| Compound | Symmetry | Method | Electrons per atom (filled shells, Zn 3d) | Band centre from the Fermi level (filled shells, Zn 3d) [eV] |
|---|---|---|---|---|
| Zn₂Pd₂MgLa | P3̄m1 | r²SCAN | 10 | -7.41 |